DFT results

| Crystal | Symmetry | Method | Cell volume V (2 atoms) [Å³] | Volume per atom [Å³] |
|---|---|---|---|---|
| NbP | P-6m2 | PET-OMat-S (machine-learned potential) | 32.43 | 16.22 |